With revM06, we obtain for monoclinic Mg2SbN3 (space group C2/c, no. 15) a unit cell volume of 299.0 Å³ and a number of atoms in the cell of 24.